DFT results

| Compound | Symmetry | Functional | La 5d orbital occupancy per atom | Lanthanum 5d band centre (filled states only, Fermi level at zero) [eV] | La 4f orbital occupancy per atom | Lanthanum 4f band centre (filled states only, Fermi level at zero) [eV] | Mn 3d orbital occupancy per atom | Manganese 3d band centre (filled states only, Fermi level at zero) [eV] |
|---|---|---|---|---|---|---|---|---|
| LaMnSi | P4/nmm | r2SCAN | 2.3 | -1.92 | 0.2 | -1.53 | 5.5 | -3.19 |